First-principles data

r²SCAN predicts that Cu2InSnS4 (space group I-42m) has an absolute value of eQV_zz/h at the sulfur nucleus of 9.31 MHz and a max. NQR freq. (S) of 5.00 MHz.